According to r²SCAN, Al4ZnMgO8 [R3m] has a volume of the unit cell (hexagonal axes) of 393.5 Å³ and a number of formula units Z of 3.

According to MACE-MPA-0 (machine-learned potential), Sn2CGe [R3m] has a unit cell volume (hexagonal axes) of 266.8 Å³, a number of formula units Z of 3 and a volume per atom of 22.23 Å³.

At the GGA-PBE level, KCuZnP4 [Fdd2] shows a volume of the conventional unit cell (Z = 8) of 1098 Å³ and a volume per atom of 19.61 Å³.

At the r²SCAN level, K2Pb2S3O12 [I213] shows a unit cell volume (Z = 4) of 1220 Å³.